Simulation summary

Calculations on Re2NiAl2 (I4/mmm) with r2SCAN yield a total spin moment of 0.00 μB per formula unit.